Calculated properties

r²SCAN+D4 predicts that NNd3Se3 [Pnma] has a density of 6.39 g/cm³ and an energy above competing phases of -8 meV/atom.

r²SCAN+rVV10 predicts that In0.41Sn0.23Zn0.22W0.14O1.72 glass (remark: a learned potential made the glass) has a density of 6.69 g/cm³.

r2SCAN predicts that CdCu2SnTe4 [I-4] has a density of 5.965 g/cm³ and a mean distance to the nearest neighbour of 2.637 Å. In experiments on CdCu2SnTe4 (monoclinic), the density is 6.14 g/cm³.

r2SCAN gives LiNi8Si2 [Immm] a density of 7.51 g/cm³, an energy above competing phases of 87 meV/atom, a cohesive energy of 4.62 eV/atom and a states at Fermi level of 0.68 per eV per atom.

a learned potential predicts that amorphous Si47Al30Y23 oxynitride with 13% N has a density of 3.286 g/cm³, a number density of 77.198 atoms/nm³ and a mean coordination of the cations of 4.684.

r²SCAN+rVV10 gives AsIrMg [C2/m] a density of 9.35 g/cm³, an energy above competing phases of 178 meV/atom, a cohesive energy of 4.53 eV/atom and a states at Fermi level of 0.35 per eV per atom.

r2SCAN gives Al4CuGa3La2 [P-4m2] a density of 5.51 g/cm³.

r2SCAN gives NiPd4Pt [P2/m] a density of 13 g/cm³.

r²SCAN+rVV10 predicts that Li2Nb3O10Sr2 [I4/mmm] has a density of 5.09 g/cm³, an energy above competing phases of 9 meV/atom, a cohesive energy of 6.32 eV/atom and a states at Fermi level of 0.19 per eV per atom.

r2SCAN gives ZrTaC2 [P-3m1] a density of 10.23 g/cm³, a mean distance to the nearest neighbour of 2.274 Å, a lattice constant a of 3.238 Å, a lattice constant c of 15.89 Å and a mean distance from the Zr site to its 6 nearest neighbours of 2.330 Å.

PBEsol gives Al3Cu2PtRh2 [Cmm2] a density of 9.479 g/cm³, a mean distance to the nearest neighbour of 2.532 Å, a lattice constant a of 5.476 Å, a lattice constant b of 7.145 Å, a lattice constant c of 5.452 Å and a mean distance from the Rh site to its 12 nearest neighbours of 2.670 Å.

r²SCAN+rVV10 predicts that CdGe4Th5 [R3m] has a density of 9.00 g/cm³, a cohesive energy of 5.58 eV/atom and a states at Fermi level of 0.496 per eV per atom.